{"compound": "ordered Sn0.375Ge0.25Si0.375", "space_group": "No. 156", "system": "under 0.5 GPa pressure", "method": "HISS", "density of electronic states g(E) within roughly 0.2 eV on either side of the Fermi level [states/eV per atom]": 0.078}
{"compound": "Mg-La-Ag compound MgLaAg2", "space_group": "No. 166", "method": "SCAN+rVV10", "density of electronic states g(E) within roughly 0.2 eV on either side of the Fermi level [states/eV per atom]": 0.722, "avg. Fermi velocity vF [10⁵ m/s]": 5.021}
{"compound": "BaPtAl2", "space_group": "Cmcm", "method": "rev-vdW-DF2", "density of electronic states g(E) within roughly 0.2 eV on either side of the Fermi level [states/eV per atom]": 0.579}
{"compound": "Nb7Mo", "space_group": "P4/mmm", "system": "-1.5% biaxial strain in the (110) plane", "method": "r2SCAN meta-GGA", "density of electronic states g(E) within roughly 0.2 eV on either side of the Fermi level [states/eV per atom]": 1.221, "elastic strain energy [meV/atom]": 4.239, "average of the two in-plane principal stresses (tension taken as positive) [GPa]": -2.609}
{"compound": "Ba-Al-Cd compound BaAl2Cd2", "space_group": "No. 139", "method": "rev-vdW-DF2", "density of electronic states g(E) within roughly 0.2 eV on either side of the Fermi level [states/eV per atom]": 0.433}
{"compound": "Ni3Si", "space_group": "I4/mmm", "method": "HSE06 hybrid DFT", "density of electronic states g(E) within roughly 0.2 eV on either side of the Fermi level [states/eV per atom]": 0.332, "avg. Fermi velocity vF [10⁵ m/s]": 6.913}
{"compound": "V-Mo compound VMo", "space_group": "No. 35", "method": "DFT-LDA", "density of electronic states g(E) within roughly 0.2 eV on either side of the Fermi level [states/eV per atom]": 0.841}
{"compound": "Sr-Pd-Al compound SrPd2Al", "space_group": "No. 166", "method": "r2SCAN+rVV10", "density of electronic states g(E) within roughly 0.2 eV on either side of the Fermi level [states/eV per atom]": 0.433, "avg. Fermi velocity vF [10⁵ m/s]": 6.739}